BaTi2OTe2 in P4/mmm
functional: r2SCAN
total magnetic moment per formula unit: 0.00 μB